With r2SCAN meta-GGA, we obtain for tetragonal LiCa₂Pt₄Ge₃ (space group P-4m2) a shortest Pt–Ge bond length of 2.43 Å, a shortest Li–Pt bond length of 2.53 Å and a shortest Ca–Pt bond length of 3.16 Å.
With r2SCAN+rVV10, we obtain for monoclinic C₁₄H₁₄BrNO₄ (space group P2₁) a cell volume per atom of 9.9 Å³/atom.
Calculations on rhombohedral Sc₇NCl₁₂ (space group R-3) with r2SCAN meta-GGA yield a ratio of bulk modulus to shear modulus of 1.32, a longitudinal sound velocity of 4.81 km s⁻¹, a speed of sound (transverse waves) of 2.96 km s⁻¹, an average speed of sound of 3.26 km s⁻¹, a ΘD of 350 K and a κL,min of 0.78 W/(m K).
With r2SCAN + SOC, we obtain for conduction-band electrons in laurionite-type Pb(OH)I a Seebeck coefficient α for a doping density of 1e+18/cm³ at 300 K of -584 μV/K, a Seebeck coefficient α for a doping density of 1e+19/cm³ at 300 K of -387 μV/K, a Seebeck coefficient α for a doping density of 1e+20/cm³ at 300 K of -202 μV/K and a Seebeck coefficient α for a doping density of 1e+21/cm³ at 300 K of -65 μV/K.
With r2SCAN meta-GGA, we obtain for orthorhombic Ag₄AuZn (space group Amm2) a reflectivity for light of wavelength 450 nm of 76 %, a reflectivity for light of wavelength 550 nm of 89 %, a reflectivity for light of wavelength 633 nm of 90 % and a reflectivity for light of wavelength 650 nm of 90 %.
Calculations on tetragonal HfNb₂Au (space group P4mm) with r2SCAN meta-GGA yield a real dielectric function ε1(633 nm) of -5.9 and an imaginary part of the dielectric function at 633 nm of 23.
Calculations on monoclinic CaCuSn₂ (space group P2₁/m) with r2SCAN meta-GGA yield a theoretical band-gap energy of 0.00 eV.
Calculations on Sn2SiSe4 (space group P21/m) with HSE06 hybrid DFT yield a theoretical minimum direct band gap of 1.62 eV, a theoretical band gap including spin-orbit coupling of 1.29 eV and a theoretical minimum direct band gap with spin-orbit coupling of 1.59 eV.
Calculations on holes in monoclinic Sc₂GeO₅ (space group C2/c) with HSE06 + SOC yield a Seebeck coefficient α for a doping density of 1e+18/cm³ at 300 K of 728 μV/K, a Seebeck coefficient α for a doping density of 1e+19/cm³ at 300 K of 529 μV/K, a Seebeck coefficient α for a doping density of 1e+20/cm³ at 300 K of 330 μV/K and a Seebeck coefficient α for a doping density of 1e+21/cm³ at 300 K of 124 μV/K.
With HSE06 hybrid DFT, we obtain for Ag substituting for Si in a-Si₃N₄ (mean across sites) (remark: this method failed its lab check in oxides; a learned potential made the glass) a (0/2-) level relative to the valence band maximum of 1.24 eV and a (0/2-) level's depth below the conduction band minimum of 2.97 eV.
Calculations on a self-trapped hole in YGaS3 (space group Ama2) with r2SCAN+rVV10 yield a polaron self-trapping energy of 0.09 eV, a height of the level above the top of the valence band of 0.60 eV and a lattice deformation energy of 0.51 eV.
With HSE06 hybrid DFT, we obtain for AlOsO4 (space group I41md) a theoretical band-gap energy of 1.37 eV.
Calculations on ErCo12B6 (space group R-3m) with r2SCAN meta-GGA yield a N(EF) of 0.59 per eV per atom.
With r2SCAN+rVV10 with HSE06 band edges, we obtain for Ag (001) deposited on Al₂O₃ (0001) (corundum type) a Schottky barrier height for electrons of 4.95 eV. When Ag on Al2O3 is measured, the Schottky barrier for electrons is 2.71 eV (film, 77 K, thermally grown AlOx, 2.5 nm, Fowler-Nordheim tunnelling onset).
Calculations on orthorhombic PbCd₂S₃ (space group Imm2) (+4.5% strain applied along the [001] axis) with MGGAC yield a theoretical band-gap energy of 2.07 eV.
With r2SCAN meta-GGA, we obtain for Ca2NiSn3 (space group Fmmm) an electronic density of states N(EF) with SO coupling of 0.45 per eV per atom.
Calculations on monoclinic C₅H₁₂ClN₃O₂ (space group P2₁) with r2SCAN+rVV10 yield a Bader partial charge averaged over C sites of 0.69 e, a Bader partial charge averaged over H sites of 0.31 e, a Bader partial charge averaged over O sites of -1.27 e, a Bader partial charge averaged over N sites of -1.27 e and a Bader partial charge averaged over Cl sites of -0.77 e.
Calculations on a random solid solution of Pb₀.₀₅₇Zn₀.₉₄₃Te (space group F-43m) with r2SCAN+rVV10 yield a heat of mixing of 19.0 meV atom⁻¹, a regular-solution coefficient of the mixing energy of 0.704 eV per shared site, a mass per unit volume of 5.78 g/cm³ and a relative volume deviation from Vegard's law of -0.5 %.
Calculations on neutral Ag on the Se site in cubic Pd₂AgSe₄ (space group Fd-3m) (56 atoms/cell) with GGA-PBEsol yield a mean density of states in a window of roughly ±0.4 eV centred on EF of 0.498 states/eV per atom.
With r2SCAN meta-GGA, we obtain for Ca3GaN (space group Pm-3m) a cell volume per atom of 22.9 Å³/atom.
Calculations on cubic Ga₄SbAs₃ (space group P-43m) with r2SCAN+rVV10 yield a mass per unit volume of 5.42 g/cm³, an E_compound − E_competing phases of 29 meV atom⁻¹ and a cohesive energy of 3.37 eV atom⁻¹.
Calculations on zinc-blende AlSb (110) on a cubic GeTe (100) substrate with r2SCAN+rVV10 with HSE06 band edges yield a hole barrier from AlSb into GeTe of -0.41 eV and an electron barrier from GeTe into AlSb of 0.86 eV.
Calculations on Zn2(O2)F4 (space group C2/m) with r2SCAN+rVV10 yield a ratio of bulk modulus to shear modulus of 2.19, a longitudinal sound velocity of 3.71 km s⁻¹, a speed of sound (transverse waves) of 1.98 km s⁻¹, an average speed of sound of 2.21 km s⁻¹, a ΘD of 283 K and a κL,min of 0.79 W/(m K).
Calculations on Tb substituting for Mg in orthorhombic Cs₄Mg₃H₁₀ (space group Cmce) (8f lattice site located at 0, 0.12, 0.84) with r2SCAN with HSE06 band edges yield a ZPL for capture of a valence-band hole (initial charge state 0) of 2.99 eV, a reorganization energy for hole capture by the q = 0 defect of 0.65 eV, an average phonon energy for hole capture in charge state 0 of 95 meV, a classical energy barrier for hole capture by multiphonon emission at charge 0 of 2.12 eV, a luminescence peak if a centre of charge 0 captures a hole radiatively of 2.35 eV and an emission FWHM at 300 K for hole capture in charge state 0 of 0.60 eV.
Calculations on amorphous Si91Ca9 oxynitride with 29% N with r2SCAN+rVV10 (remark: a learned potential made the glass) yield a κ_min (Cahill-Pohl, 300 K) of 1.2 W/(m K), a Cahill minimum lattice thermal conductivity κ_min at high temperature of 1.6 W/(m K), a P-wave velocity VP of 7.26 km s⁻¹ and a transverse elastic wave velocity of 4.18 km s⁻¹.
Calculations on monoclinic W₂MoS₄Te₂ (space group Cm) (+2% [010] uniaxial strain, lateral dimensions fixed) with r2SCAN+D3(BJ) yield an average nearest-neighbour interatomic distance of 2.473 Å, a d_min(Te–first shell) of 2.698 Å and a first-shell Te bond distance (max.) of 2.718 Å.
With r2SCAN meta-GGA, we obtain for Ti substituting for vanadium in cubic V₂MoMn (space group Fm-3m) (x_Ti = 12.5%) a mean density of states in a window of roughly ±0.4 eV centred on EF of 0.726 states/eV per atom.
With r2SCAN+rVV10 with HSE06 band edges, we obtain for F-43m GaAs(110) on I41/amd HfSiO4(101) a hole barrier from GaAs into HfSiO₄ of 2.56 eV and an electron barrier from HfSiO₄ into GaAs of -3.42 eV.
Calculations on orthorhombic TaCr₂Si₆ (space group C222) with r2SCAN meta-GGA yield an electronic density of states N(EF) with SO coupling of 0.14 per eV per atom and a spin-orbit-corrected cohesive energy E_coh of 4.95 eV atom⁻¹.
Calculations on rhombohedral Sc₄RhIr₂ (space group R-3m) with r2SCAN meta-GGA yield an elastic stiffness constant C11 of 196 GPa, an elastic stiffness constant C12 of 98.7 GPa, an elastic stiffness constant C13 of 106 GPa, an elastic stiffness constant C33 of 174 GPa, an elastic stiffness constant C44 of 62.3 GPa and an elastic stiffness constant C14 of 17.5 GPa.
Calculations on LiNbRuSn (space group F-43m) with r2SCAN meta-GGA yield an electron effective mass of 0.42 m0.
Calculations on K3Y2NpS6 (space group C2/m) with r2SCAN+rVV10 shifted to the HSE06 gap yield a n (λ = 589 nm, E nearly ⊥ ab) of 2.17, a refractive index at 589 nm for light polarized at 29° to b of 2.42 and an index of refraction at 28° to the a-axis for a wavelength of 589 nm of 2.65.